GGA-PBE run on monoclinic W₂ErB₂ [C2/c, #15] finished: cell volume = 299.4 Å³, number of formula units Z = 4, volume per atom = 14.97 Å³
HISS run on Mn2Fe3AlS8 [R-3m] finished: cell volume (hexagonal axes, Z = 3) = 795.6 Å³
GGA-PBEsol run on tetragonal ZnCd₄S₅ [I4̄m2, #119] finished: cell volume = 470.3 Å³, number of formula units Z = 2
HSEsol run on orthorhombic ErCsSiS₄ [P2₁2₁2₁, #19] finished: cell volume = 725.8 Å³, number of formula units Z = 4
AM05+SOC run on tetragonal Mg₂SrH₆ [P4/mmm, #123] finished: cell volume = 114.4 Å³, number of formula units Z = 1
GGA-PBEsol run on orthorhombic ZrSrSe₃ [Pnma, #62] finished: cell volume = 498.6 Å³, number of formula units Z = 4, volume per atom = 24.93 Å³
r2SCAN+SOC run on Ba3Mg3In2Ga [P-62m] finished: cell volume (Z = 1) = 294.0 Å³
r²SCAN run on orthorhombic TaLiS₃ [Cmcm, #63] finished: cell volume (Z = 4) = 362.4 Å³, volume per atom = 18.12 Å³